Within r2SCAN+SOC, YV2Ga4 in I4/mmm is found to have an anisotropy constant K of -0.27 MJ/m³ and a magnetic anisotropy energy (MAE) of -0.10 meV per magnetic atom. Within r2SCAN+SOC, Li4CrOsO6 in C2 is found to have an anisotropy constant K of 3.18 MJ/m³ and a magnetic anisotropy energy (MAE) of 1.0 meV per magnetic atom. MoNiPt6 in C2/m was studied in r2SCAN+SOC, where its anisotropy constant K equals 1.18 MJ/m³, its magnetic anisotropy energy (MAE) equals 0.87 meV per magnetic atom and its spin-only saturation magnetization μ₀M_s equals 0.15 T. TiAgAl in Imma was studied in r2SCAN+SOC, where its anisotropy constant K equals 0.10 MJ/m³, its magnetic anisotropy energy (MAE) equals 0.033 meV per magnetic atom, its anisotropy field B_a equals 0.79 T, its magnetic hardness parameter equals 1.09, its BH_max limit equals 22 kJ/m³ and its spin-only saturation magnetization μ₀M_s equals 0.33 T.